When Cu5YBa2S6 (C2/m, monoclinic) is calculated with r²SCAN, the √⟨u_a²⟩ of Ba at 298 K is 0.102 angstrom, the root-mean-square displacement of barium atoms along b at 298 K is 0.086 angstrom, the rms thermal displacement of Ba atoms parallel to c at 298 K is 0.111 angstrom, the √⟨u_a²⟩ of Y at 298 K is 0.088 angstrom, the root-mean-square displacement of yttrium atoms along b at 298 K is 0.079 angstrom and the rms thermal displacement of Y atoms parallel to c at 298 K is 0.084 angstrom.
We ran r²SCAN with HSE06 band edges on a native Mg interstitial (Mg_{i}) in MgNa6S4 (P6_3mc, hexagonal) (at the allowed chemical potentials that minimize its formation energy) (remark: further charges may be stable) and found that its E_f(q = +2, EF = E_VBM) is -4.29 eV, its E_f(q = +1, EF = E_VBM) is -0.88 eV and its E_f(q = 0, EF = E_VBM) is 2.34 eV.
When BiSbTe3 (R3m) (at 300 K) is calculated with r²SCAN+rVV10, the 100 × F_cubic/F_harmonic at classical thermal displacements is 21, the Γ_4ph as a percentage of Γ_total for heat-carrying phonons is 8 and the coherence contribution to lattice thermal conductivity in percent is 8.
We ran PET-OMAD-S (machine-learned potential) on In2SSe2 (Cm, monoclinic) and found that its heat of formation is -0.49 eV per atom.
We ran r²SCAN+rVV10 shifted to the HSE06 gap on C24H18Cl4Mn2N12 (P-1) and found that its principal refractive index at 589 nm (21° from a) is 1.73, its 589 nm refractive index for polarization 54° off the c-axis is 1.88 and its refractive index n at 37° from [010] (λ = 589 nm) is 1.98.
When delta-NiIn (Pm-3m) is calculated with r²SCAN, the ε″ (interband, 3 eV) is 6.7 and the ε″ (interband, 5 eV) is 17.
When C10H6N4O5Zn (P-1) is calculated with r²SCAN+rVV10, the theoretical band gap is 1.89 eV.
When Ga3Sc4N7 (R3m, rhombohedral) is calculated with r²SCAN, the orientationally averaged effective hole mass (harmonic average) is 0.685 mₑ.